Q: What does r2SCAN give for the (01-12) surface plane of trigonal barium magnesium niobium oxide (Ba3MgNb2O9) in P-3m1 (terminated by half a plane of O, with BaNbO beneath)?
A: The surface relaxation Δz of the outer O atoms (relative to the slab center, outward positive) is 0.38 angstrom.